With r²SCAN+U, we obtain for Ga1 Hf1 Mo1 O6 (P4₂nm, No. 102) a formation energy of -2.62 eV/atom.
With DFT-r2SCAN, we obtain for Al14 Ca11 O32 (C2, No. 5) a formation energy of -3.30 eV/atom.
Calculations on Cs2 Cu2 Te4 Zr1 (C222, No. 21) with DFT-PBEsol yield a formation energy of -0.68 eV/atom.
Calculations on Ag1 Hf1 Zr1 (I4mm, No. 107) with DFT-r2SCAN yield a formation energy of -0.11 eV/atom.